Calculated properties

Formula	Symmetry	Theory	Remark	Result
Hf₄Nb₄ZnIn	Cmmm	DFT-r2SCAN	without LO-TO splitting	ω_max(Γ) 224 1/cm
K5AgO2Se	P4/mmm	r²SCAN+rVV10	-	electron effective mass 1.20 m0